Computed values

compound; space group; method; result
terbium iron garnet (Tb3Fe5O12); -; DFT (PBE); "volume of the unit cell (160 atoms) 1930 Å³; volume per atom 12.06 Å³"
YSc2AlN4; R3m; MACE-MPA-0 (machine-learned potential); "volume of the conventional unit cell (hexagonal axes) 276.2 Å³; number of formula units Z 3"
V7Ni; I4/mmm; MACE-MPA-0 (machine-learned potential); "unit cell volume 208.6 Å³; number of formula units Z 2; volume per atom 13.04 Å³"
copper selenophosphate; P-43m; r²SCAN+rVV10; volume of the unit cell (8 atoms) 161.8 Å³
Pb2MgSnTe4; P2/m; PET-OMAD-S (machine-learned potential); "volume of the conventional unit cell (8 atoms) 247.3 Å³; volume per atom 30.91 Å³"
CsLiZnF6; P-31c; PET-MAD-S 1.6 (machine-learned potential); "volume of the conventional unit cell 297.9 Å³; number of atoms in the cell 18"
barium monoxide; P63/mmc; r2SCAN meta-GGA; unit cell volume (Z = 2) 99.48 Å³
LiZrRhSi; F-43m; BEEF-vdW; "volume of the unit cell 237.2 Å³; number of formula units Z 4"
BaPb2Te3; P-3m1; revTPSS; conventional cell volume (Z = 1) 224.4 Å³
WCoAl; P3112; DFT-LDA; "unit cell volume 115.8 Å³; number of formula units Z 3"
AgCu2AsSe4; Fmm2; r²SCAN+D3(BJ)-ATM; "unit-cell volume (Z = 4) 718.3 Å³; volume per atom 22.45 Å³"
Ca2H2(CN2); P-3m1; r²SCAN+rVV10; "conventional cell volume 96.39 Å³; number of atoms in the cell 7"
AuSn2Sb3; Cc; r2SCAN meta-GGA; "cell volume 811.6 Å³; number of formula units Z 4"
SnGe3; P3m1; MACE-MPA-0 (machine-learned potential); "volume of the conventional unit cell 105.2 Å³; number of atoms in the cell 4"
HfPtPd2; P4/mmm; r2SCAN meta-GGA; unit cell volume (Z = 1) 63.48 Å³
Fe; Fm-3m; r2SCAN meta-GGA; "unit-cell volume 39.72 Å³; number of atoms in the cell 4"
Sc2Se; Pnma; r²SCAN+D3(BJ)-ATM; "cell volume (Z = 4) 241.7 Å³; volume per atom 20.15 Å³"
titanium diarsenide; Pnnm; r2SCAN meta-GGA; "conventional cell volume 412.8 Å³; number of formula units Z 8"
AgInSi2O6; C2/c; r2SCAN meta-GGA; "unit cell volume 477.6 Å³; number of atoms in the cell 40"
Hf3SnO8; P2/m; r2SCAN meta-GGA; "volume of the unit cell 148.2 Å³; number of formula units Z 1"
SnCl3; R-3; SCAN+rVV10; "unit cell volume (hexagonal axes, 24 atoms) 790.2 Å³; volume per atom 32.93 Å³"
Hf4Pd5In; P4/mmm; HSE06 hybrid DFT; cell volume V (10 atoms) 182.6 Å³
C12H11Br2CuN3; P21; r²SCAN+rVV10; "volume of the unit cell (58 atoms) 633.4 Å³; volume per atom 10.92 Å³"
CaGe4S5; I4/mmm; vdW-DF-C09; "unit cell volume (20 atoms) 409.3 Å³; volume per atom 20.47 Å³"